Simulation summary

KHSiO3 (Cmce) by r2SCAN shifted to the HSE06 gap -> refractive index in the long-wavelength limit 1.53, ε_∞ 2.34, refractive index n (λ = 589 nm) 1.54, static electronic birefringence 0.053, birefringence value (Δn) at λ = 589 nm 0.054, Abbe value 79 [lab value: KHSiO3 (phase not stated): refractive index = 1.5 (at 589 nm, middle principal value), size of the birefringence = 0.03 (at 589 nm)]
RbCrVI6 (P312) by r2SCAN+U+rVV10 shifted to the HSE06 gap -> refractive index in the long-wavelength limit 2.11, ε_∞ 4.45, refractive index n (λ = 589 nm) 1.99, static electronic birefringence 0.126, birefringence value (Δn) at λ = 589 nm 0.166, direct optical absorption onset E_onset at 1 μm⁻¹ 1.64 eV